Simulation summary

DFT-LDA gives cubic HfIrGa (F-43m, cubic) an enthalpy of formation of -0.60 eV/atom.
DFT (r2SCAN) gives tetragonal Ir₁₀Pt₂Au₁₆Be₁₀Cd₂Al₅ (I4/m, tetragonal) a shear modulus of elasticity of 58 GPa and a tensile modulus of 158 GPa.
hybrid DFT (HSE06) predicts that cubic BaSnO₃ (temperature: 300, grain: 20) has a κ_ph at room temperature along the most thermally conductive direction, from the BTE at the HSE06 level of 8.19 W/(m·K), an average lattice thermal conductivity without isotope scattering at room temperature from the Boltzmann transport equation using HSE06 of 8.27 W/(m·K), a proportion of heat-carrying phonon scattering due to 4-phonon interactions at room temperature (Peierls-Boltzmann equation, HSE06 hybrid functional) of 13.6 %, a κ-weighted median phonon MFP (HSE06, BTE, 300 K) of 13.1 nm, a phonon thermal conductivity along a at room temperature from the BTE with HSE06 force constants of 8.19 W/(m·K) and a κ_lat along the b axis at room temperature from the phonon Boltzmann equation in HSE06 of 8.19 W/(m·K). As measured, BaSnO3 (Pm-3m) has a thermal conductivity of 9.7 W/(m K) (cubic, ceramic, 298 K).
DFT (r2SCAN) gives monoclinic Pd₄Pt₃Ga (C2/m, monoclinic) a minimum platinum–gallium bond distance d_min of 2.60 Å, a NN Pd–Pd separation of 2.73 Å and a minimum palladium–platinum bond distance d_min of 2.74 Å.
perturbation theory (r2SCAN) gives KTiTaO5 (Pnma) (temperature: 300, bands: hse06, carriers: holes, doping: 19) an ε_∞ (AMSET input) of 3.9.
r2SCAN+rVV10 gives Cs2USe3 (Cmcm) an average volume per atom of 40.4 Å3/atom.
DFT (r2SCAN) predicts that triclinic Ag₂AlAsS₄ (P1, triclinic) has an absolute value of the nuclear quadrupole coupling constant of arsenic of 103 MHz and a highest As NQR frequency of 51.8 MHz.
DFT (PBEsol) predicts that HfPb2GeO8 (Immm) (remark: doubtful: the gap is so narrow that the bands may be inverted) has an electron band mass of 0.17 m0.